HfMnIr2Co2Ga2 in P-4m2, tetragonal / r²SCAN / formation enthalpy: -0.57 eV atom⁻¹
Ti3Au intermetallic in Cmcm, orthorhombic, spin polarization neglected / r²SCAN / formation enthalpy: -0.27 eV atom⁻¹
LaTc2Si2B in P4/mmm / r²SCAN / formation enthalpy: -0.68 eV atom⁻¹
Pt3Ni2Au intermetallic in P4/mmm, tetragonal / PBEsol / formation enthalpy: -0.03 eV atom⁻¹
lanthanum nickel telluride La4NiTe3 in Cmmm, orthorhombic / r2SCAN+rVV10 / formation enthalpy: -1.38 eV atom⁻¹
MnC4H4O4·4H2O in P-1, triclinic / r2SCAN+U+rVV10 / formation enthalpy: -0.99 eV atom⁻¹
CuNiGe3O8 in Cm, monoclinic / r2SCAN+rVV10 / formation enthalpy: -1.55 eV atom⁻¹
Aurivillius Bi2NbO5F in Pca21, orthorhombic / r²SCAN / formation enthalpy: -2.19 eV atom⁻¹
barium magnesium boride BaMg20B32 in P-6m2, hexagonal, spin polarization neglected / r²SCAN / formation enthalpy: -0.13 eV atom⁻¹
Au2GaSn2 intermetallic in Cmc21, orthorhombic / MACE-MPA-0 (machine-learned potential) / formation enthalpy: -0.14 eV atom⁻¹
Ir2BC3 in Fmm2 / HSE06 / formation enthalpy: 0.27 eV atom⁻¹
Au3In4Sn intermetallic in P4mm, tetragonal / rev-vdW-DF2 (remark: doubtful: it includes the strain energy of another functional's geometry) / formation enthalpy: -0.08 eV atom⁻¹
titanium niobium oxide TiNb2O5 in P-1, triclinic / r2SCAN+U / formation enthalpy: -2.87 eV atom⁻¹
cesium samarium fluoride Cs2SmF5 in Pnma, orthorhombic / r2SCAN+rVV10 / formation enthalpy: -3.76 eV atom⁻¹
CsHP2O6 in P-1 / r²SCAN / formation enthalpy: -2.18 eV atom⁻¹
Sr4MgSi2N6 in Fddd, orthorhombic / r²SCAN / formation enthalpy: -1.24 eV atom⁻¹